- monoclinic Ta2Ti5 (C2/m, #12): SevenNet-0 (machine-learned potential) unit cell volume (Z = 2) 244.6 Å³
- orthorhombic Pt3In2 (Pnma, #62): r2SCAN meta-GGA unit cell volume 738.0 Å³, number of atoms in the cell 40
- triclinic Pd8Pt3Au (P-1, #2): r2SCAN meta-GGA volume of the conventional unit cell (Z = 1) 182.9 Å³
- tetragonal MgCd2Te3 (I-4m2, #119): r2SCAN+rVV10 volume of the unit cell 410.4 Å³, number of formula units Z 2
- cubic ZrNi2As (Fm-3m, #225): DFT (PBE) unit cell volume (16 atoms) 231.7 Å³
- orthorhombic Ti3NbAs2 (Pmm2, #25): r2SCAN meta-GGA unit cell volume (Z = 3) 290.9 Å³
- orthorhombic ZnGeN2 (Pna2_1, #33): DFT-LDA volume of the conventional unit cell 176.7 Å³, number of atoms in the cell 16
- tetragonal perovskite SrSnO3: r2SCAN meta-GGA unit cell volume (20 atoms) 266.3 Å³
- hexagonal YGe2 (P6/mmm, #191): DFT (PBEsol) conventional cell volume 62.76 Å³, number of formula units Z 1
- orthorhombic C2I (Pmma, #51): r2SCAN meta-GGA unit cell volume (12 atoms) 246.0 Å³
- monoclinic TaNbPt2S6Se2 (Cm, #8): r2SCAN+D3(BJ) unit-cell volume 469.6 Å³, number of formula units Z 2, volume per atom 19.57 Å³
- tetragonal SnSi2 (I4/mmm, #139): DFT (PBEsol) unit cell volume 113.0 Å³, number of formula units Z 2, volume per atom 18.84 Å³